Calculated properties

## Sr2Ge2Bi [Cmmm]
r2SCAN+rVV10 results
field gradient Vzz (Sr): -2.10 ×10²¹ V/m²
field gradient's asymmetry (Sr): 0.81
quadrupole coupling size (Sr): 15.5 MHz
highest NQR line (Sr): 2.44 MHz
field gradient Vzz (Ge): -11.1 ×10²¹ V/m²
field gradient's asymmetry (Ge): 0.01